Calculated properties

crystal & functional & remark & result \\
\hline
SrNbO3(100)/InGaSb2(100) [zincblende (110)] junction & r2SCAN+rVV10 & this method failed a lab check: work of separation & work of separation 1.39 J/m² \\
Fm-3m TiN(100) on I-42d AgGaTe2(110) & r2SCAN+rVV10 & this method failed a lab check: work of separation & work of separation 0.739 J/m² \\
R-3m TlBiS2(10-14) on Fm-3m SrS(100) & r2SCAN+rVV10 & - & work of separation 0.895 J/m²; shortest distance across 2.94 Å; interface dipole 0.895 eV \\
cubic GeTe(100)/RbAgO(110) junction & r2SCAN+rVV10 & - & work of separation 0.39 J/m²; shortest distance across 2.62 Å; interface dipole 1.35 eV \\